Computed values

Formula; Space group; Theory; Result
CoFe; C2/m; PW91; unit-cell volume (24 atoms) 277.5 Å³
cubic MnN4Ti3; Pm-3m, No. 221; r2SCAN; "conventional cell volume 75.52 Å³; number of formula units Z 1"
Rb2PtTeSe; Imm2; r2SCAN+rVV10; unit cell volume (10 atoms) 315.4 Å³
orthorhombic As3Ga2In; Imm2, No. 44; SevenNet-0 (machine-learned potential); "conventional cell volume 307.7 Å³; number of formula units Z 2; volume per atom 25.64 Å³"
orthorhombic Ge2La2ScZr; Immm, No. 71; r2SCAN+D3(BJ)-ATM; "conventional cell volume 304.6 Å³; number of atoms in the cell 12; volume per atom 25.38 Å³"
tetragonal Ag2BiMg3; P4/mmm, No. 123; r2SCAN; unit-cell volume (6 atoms) 125.9 Å³
CsBa2YCl8; P2/m; r2SCAN+rVV10; "unit cell volume 384.5 Å³; number of formula units Z 1"
cubic Pt2Si; Fm-3m, No. 225; PET-OMat-S (machine-learned potential); cell volume (12 atoms) 188.4 Å³
A15 GeMo3; -; LDA; cell volume V (8 atoms) 116.5 Å³
hexagonal GaN; P6cc, No. 184; r2SCAN; "unit cell volume 337.7 Å³; number of formula units Z 12; volume per atom 14.07 Å³"
monoclinic N2TiZr2; C2/m, No. 12; r2SCAN; "unit cell volume 269.9 Å³; number of atoms in the cell 20"
trigonal BGa2P3; P3m1, No. 156; PET-OMat-S (machine-learned potential); "volume of the conventional unit cell 106.0 Å³; number of formula units Z 1"
triclinic Mo6PbS2Se6; P-1, No. 2; r2SCAN; "conventional cell volume 315.0 Å³; number of formula units Z 1"
monoclinic Cd5S3Se2TeZn; Cm, No. 8; HSE06; "cell volume 649.8 Å³; number of formula units Z 2; volume per atom 27.08 Å³"
monoclinic BeMnO6Si2; C2/c, No. 15; r2SCAN+U; "unit cell volume (Z = 4) 431.6 Å³; volume per atom 10.79 Å³"
β-GaInO3; -; PBE; "unit-cell volume 256.8 Å³; number of atoms in the cell 20; volume per atom 12.84 Å³"
trigonal BiClPo; P3m1, No. 156; r2SCAN+rVV10; "unit-cell volume (3 atoms) 100.7 Å³; volume per atom 33.56 Å³"
Cd2HgZn2S5; R3m; r2SCAN; "unit cell volume (hexagonal axes) 692.7 Å³; number of atoms in the cell 30"
tetragonal BiPd6Te2; I4mm, No. 107; r2SCAN; "cell volume V 354.5 Å³; number of atoms in the cell 18; volume per atom 19.69 Å³"
monoclinic Hf2O6Ti; P2_1/c, No. 14; r2SCAN+rVV10; unit cell volume (Z = 4) 392.4 Å³
trigonal HgSeTeZn; P3m1, No. 156; LDA; "conventional cell volume 111.8 Å³; number of formula units Z 1"
orthorhombic Ta3TiW4; Cmmm, No. 65; r2SCAN+D3(BJ)-ATM; unit cell volume (16 atoms) 263.5 Å³
L12-ordered IrMn3; -; HSEsol; "unit cell volume 57.76 Å³; number of formula units Z 1"
orthorhombic AlAs3GaIn; C222_1, No. 20; r2SCAN; "cell volume V (24 atoms) 589.0 Å³; volume per atom 24.54 Å³"